Computed values

ZnPdScO4 in C2/c, at 300 K by DFT (r2SCAN) → a-axis κph within one 100 nm crystallite 10 W/m·K, grain-interior phonon thermal conductivity parallel to b at 100 nm grain size 8.2 W/m·K, lattice thermal conductivity along the c axis within a single 100 nm grain 8.3 W/m·K
potassium thorium selenide (K2ThSe3) in C2/m by hybrid DFT (HSE06) → calculated energy band gap 3.48 eV
Sr-Ag-Sn compound Sr2Ag2Sn in P4/mbm by DFT (r2SCAN) → volume-normalized absorption cross section of a small nanosphere in water (400–700 nm) 27 μm²/μm³, volume-normalized absorption cross section of a small nanosphere in water (700–1350 nm) 7.6 μm²/μm³
BaCaFe4O7 in Cc by r2SCAN+U → crystal density 4.67 g cm⁻³